Task: estimate the MACE-MPA-0 (machine-learned potential) result for tetragonal CaAgO2 (calcium silver oxide) [P4/mmm, No. 123].
Answer: volume of the unit cell (4 atoms) 55.43 Å³ and volume per atom 13.86 Å³